1. rhombohedral ScRh4In3 [R-3m]: r2SCAN-L (remark: doubtful: the average over energy may be far from the value at the Fermi level itself, and can even change the other way) density of states within about 0.2 eV of the Fermi level 0.518 states/eV per atom
2. orthorhombic ZnGeN2(010) grown on orthorhombic GeSe(001): r2SCAN+rVV10 work of separation 0.752 J/m², shortest distance across 1.88 Å, interface dipole 0.476 eV
3. LaYSbTe [R3m]: r2SCAN+rVV10 mean Bader basin volume (La) 24.4 Å³, mean Bader basin volume (Y) 17.2 Å³, mean Bader basin volume (Sb) 42.7 Å³, mean Bader basin volume (Te) 42.6 Å³
4. tetragonal rutile SnO2, N–N complex (N_O–N_O): PBE0 binding energy (positive if they attract) (N_O(0) + N_O(+3) → N_O–N_O(+3)) 3.44 eV, binding energy (positive if they attract) (N_O(0) + N_O(+2) → N_O–N_O(+2)) 2.57 eV, binding energy (positive if they attract) (N_O(0) + N_O(0) → N_O–N_O(0)) -0.01 eV, binding energy (positive if they attract) (N_O(-1) + N_O(0) → N_O–N_O(-1)) 0.07 eV, binding energy (positive if they attract) (N_O(-1) + N_O(-1) → N_O–N_O(-2)) -0.25 eV
5. monoclinic NiPt5 [C2/m]: r2SCAN with spin–orbit coupling orbital moments (spins along [0.57 0 1], Ni) 0.000 μB
6. tetragonal Sm2Ti2O5S2 [I4/mmm], missing O atom (v_O), 8g site at (0, 0.5, 0.1), under growth conditions most favorable to the defect: r2SCAN with HSE06 band edges (remark: further charges may be stable) formation energy with Fermi level at valence band top (charge +2) -1.75 eV, formation energy with Fermi level at valence band top (charge 0) 1.43 eV
7. Cs2TlNi2F7 [I4/mmm]: r2SCAN+U volume 16 Å³/atom
8. tetragonal FrAm2Ta3O10 [P4/mmm]: r²SCAN largest spin moment within a sphere 6.22 μB